Calculated properties

SrPtAs, (11-20) film, about 11 Å thick (on the ordered crystal's own axes), with Ba for the outermost Sr by r2SCAN → N(E) within ~0.2 eV of E_F 0.423 states/eV per atom
Nb4 S1 Se3 (space group P-6m2), at p = 15 GPa by r2SCAN (remark: doubtful: the average over energy may be far from the value at the Fermi level itself, and can even change the other way) → N(E) within ~0.2 eV of E_F 0.473 states/eV per atom
Ag3 Pt2 Y1 (space group Imm2) by HSE06 → N(E) within ~0.2 eV of E_F 0.228 states/eV per atom
S10 Ta1 Zr4 (space group C2/m), sheet, 2L by r2SCAN+D3(BJ) → N(E) within ~0.2 eV of E_F 0.276 states/eV per atom
Al2 Ni1 (space group C2/m) by r2SCAN → N(E) within ~0.2 eV of E_F 0.374 states/eV per atom
IrGe2 (space group Fm-3m), (110) surface, 4.2 Å film by LDA → N(E) within ~0.2 eV of E_F 0.592 states/eV per atom
TiNb4 (space group C2/m), -1.6% uniaxial strain along [100] by r2SCAN+rVV10 → N(E) within ~0.2 eV of E_F 1.398 states/eV per atom
Pt3Cd (space group Pm-3m), on the lattice of Pt3In by rSCAN (remark: doubtful) → N(E) within ~0.2 eV of E_F 0.928 states/eV per atom, average v_F 4.198 10⁵ m/s
Nb1 Ti1 V4 (space group F-43m) by r2SCAN → N(E) within ~0.2 eV of E_F 1.938 states/eV per atom, directionally averaged bare plasma frequency 3.622 eV, product of resistivity and electron mean free path, averaged over directions 6.883 10⁻¹⁶ Ω m²
Al1 P1 Pt5 (space group P4/mmm) by r2SCAN → N(E) within ~0.2 eV of E_F 0.136 states/eV per atom
Sc3Pd2Cu (space group P4/mmm) by vdW-DF3-opt1 (remark: doubtful: the average over energy may be far from the value at the Fermi level itself, and can even change the other way) → N(E) within ~0.2 eV of E_F 0.753 states/eV per atom
Al1 As1 Ca1 (space group I4/mmm) by PBEsol → N(E) within ~0.2 eV of E_F 0.463 states/eV per atom
LuAgO (space group P4/nmm) by WC → N(E) within ~0.2 eV of E_F 0.159 states/eV per atom
Ga4 Pt2 Sc1 (space group R-3m) by rVV10 → N(E) within ~0.2 eV of E_F 0.278 states/eV per atom
Ga1 Ni2 V1 (space group P4/mmm) by LDA → N(E) within ~0.2 eV of E_F 0.912 states/eV per atom, average v_F 3.255 10⁵ m/s
Co1 Ge1 Mn1 Rh1 (space group F-43m), [111] axis strained uniaxially by +1% by HSE06 → N(E) within ~0.2 eV of E_F 0.251 states/eV per atom, near-E_F spin polarization 40.82 %, maximum local spin moment 3.865 μB